Task: estimate the DFT (PBEsol) result for calcium zinc nitride (CaZn2N2) in P-3m1.
Answer: cell volume V 60.29 Å³, number of formula units Z 1 and volume per atom 12.06 Å³

Q: What does HSE06 hybrid DFT give for Sr(VO)2(PO4)2 in Fdd2?
A: The cell volume V (Z = 8) is 1385 Å³.

Q: What does DFT-LDA give for intermetallic NiCuZnAl in F-43m?
A: The cell volume V (16 atoms) is 187.3 Å³.

Task: estimate the PET-OMat-S+D3(BJ) (machine-learned potential) result for AlB3N4 in Imm2.
Answer: cell volume V 155.2 Å³ and number of formula units Z 2

Task: estimate the PET-OMat-S (machine-learned potential) result for thallium monoselenide (TlSe) in F-43m.
Answer: cell volume V 306.2 Å³, number of formula units Z 4 and volume per atom 38.27 Å³

Q: What does DFT (PBEsol) give for potassium gold selenide (KAuSe) in Cmcm?
A: The cell volume V is 350.0 Å³ and the number of formula units Z is 4.

Task: estimate the DFT (PBE) result for cadmium zinc telluride (Cd2ZnTe3) in P-3m1.
Answer: cell volume V (6 atoms) 162.9 Å³

Task: estimate the r2SCAN meta-GGA result for intermetallic La2Cd3Pb3 in Pmmm.
Answer: cell volume V 223.7 Å³, number of formula units Z 1 and volume per atom 27.96 Å³

Task: estimate the r2SCAN+D3(BJ) result for 3R-tungsten disulfide in R3m.
Answer: cell volume V (hexagonal axes, 9 atoms) 161.6 Å³

Task: estimate the r2SCAN meta-GGA result for BaAg2Zn in R-3m.
Answer: cell volume V (hexagonal axes, Z = 3) 316.4 Å³

Task: estimate the EAM (force field) result for intermetallic PdAg in Pm-3m.
Answer: cell volume V (2 atoms) 32.10 Å³

Q: What does PET-OMAD-S (machine-learned potential) give for Cu6BrCl5 in P31m?
A: The cell volume V is 228.0 Å³ and the number of atoms in the cell is 12.